Computed values

With r2SCAN+rVV10, we obtain for In4GaAl3Te8I4Br4 in P3m1 a crystallographic density Dx of 4.74 g/cm3, an energy above the convex hull of competing phases of 32 meV per atom and an E_coh of 3.01 eV per atom.
With r²SCAN, we obtain for LaMg5Ge2 in Immm a CIE 1976 lightness of 78, a CIELAB red-green coordinate a* of 3, a yellowness (b*) of -3 and a CIE 1976 a,b chroma of 5.
With r²SCAN, we obtain for BaCoRuP2 in I-4m2 an unsigned quadrupole coupling constant (QCC) of Co of 15.7 MHz, a highest zero-field quadrupole resonance frequency of the Co nuclei of 3.37 MHz, a zz component of the Ru electric-field-gradient tensor in its principal axis system of 2.66 ×10²¹ V/m², an asymmetry parameter of the electric field gradient at Ru of 0.00, an unsigned quadrupole coupling constant (QCC) of Ru of 29.6 MHz and a highest zero-field quadrupole resonance frequency of the Ru nuclei of 8.89 MHz.
Calculations on the amorphous HfSiO4/Al3Ca interface with r²SCAN (remark: a learned potential made the glass; this method failed a lab check: effective work function on HfO₂) yield a Φm,eff of 3.58 eV.